Calculated properties

Within vdW-DF-cx, double perovskite Ba2FeMoO6 in Fm-3m is found to have a total magnetic moment of 4.0 μB/formula unit.

Within r²SCAN+rVV10, Ba2PtZrO6 in Fm-3m is found to have a net moment of 0.00 μB/formula unit.

CoNiLa2O6 in P21/c, no. 14 was studied in r²SCAN, where its total magnetic moment per formula unit equals 1.0 μB.

Within r²SCAN+U, MnNa2F5 in P21/c, no. 14 is found to have a magnetic moment of 0.00 μB/formula unit.

Mn2SO5H2 in Pnma, no. 62 was studied in r²SCAN+U, where its total magnetic moment equals 0.00 μB per formula unit.

Within r²SCAN, BiMg2VO6 in Cmcm is found to have a net moment per formula unit of 0.00 μB.

Within r²SCAN, CuTl2BrCl2 in Cmmm, no. 65 is found to have a total magnetic moment of 0.00 μB/formula unit.

Within r²SCAN, Zn2Zr3Si3 in Pmma, no. 51 is found to have a magnetic moment of 0.00 μB per formula unit.

Within GGA-PBEsol, Co2Fe in P-3m1, no. 164 is found to have a total magnetic moment per formula unit of 5.59 μB.

Ag2SnTeS2 in Imm2 was studied in r²SCAN, where its magnetic moment per formula unit equals 0.00 μB.

Within PBEsol+SOC, Fe5GaGe2 in I4/mmm is found to have a total spin moment per formula unit of 3.03 μB.

Ga2BiSb2 in Cmc21 was studied in BEEF-vdW, where its net magnetic moment equals 0.00 μB/formula unit.

Within r²SCAN, PtRh12Fe3 in P4/mmm, no. 123 is found to have a net magnetic moment of 0.00 μB/formula unit.

Within HSE, Cs2NaTaS4 in Fddd is found to have a total magnetic moment per formula unit of 0.00 μB.

Within GGA-PBEsol, Ni2PdCo2 in C2/m, no. 12 (remark: another spin order may be lower) is found to have a net magnetic moment of 5.00 μB per formula unit.

PbCoTi2 in F-43m, no. 216 was studied in DFT-LDA (remark: another spin order may be lower), where its total magnetic moment equals 2.90 μB/formula unit.